DFT results

formula  symmetry  functional  result
NiIrO4  P-42_1m  r2SCAN+U  net moment 1.00 μB/formula unit
L10 Ni2FeGa  -  PBE  total magnetic moment per formula unit 3.33 μB
LaFe2Si  R3m  mBEEF  total magnetic moment 2.74 μB/formula unit
LiZr2TcIn2  P4/mmm  PBEsol  total spin moment 0.00 μB per formula unit
TlBiCu4W2O12  P212121  r2SCAN+U  total spin moment 0.00 μB/formula unit
Fe2(C2O4)(HPO4)2·2H2O  P-1  r2SCAN+rVV10  M_tot 0.00 μB per formula unit
Ti2VGa  F-43m  r2SCAN  total spin moment per formula unit 1.9 μB
Ta3W3Re2C5N3  Pmm2  r2SCAN  magnetic moment per formula unit 0.00 μB